First-principles data

We ran PBE on TiCoPtAl [P4mm] and found that its unit-cell volume is 56.21 Å³ and its number of formula units Z is 1.

When Sb4 Se1 Te1 [P-3m1, #164] is calculated with PET-OMat-S (machine-learned potential), the unit-cell volume (12 atoms) is 368.1 Å³.

When Cs4 O1 Tl2 [R-3m, #166] is calculated with r2SCAN, the unit-cell volume (hexagonal axes, Z = 9) is 2615 Å³ and the volume per atom is 41.51 Å³.

When InAl3Sb3As [P3m1] is calculated with PBEsol, the unit-cell volume (8 atoms) is 230.4 Å³.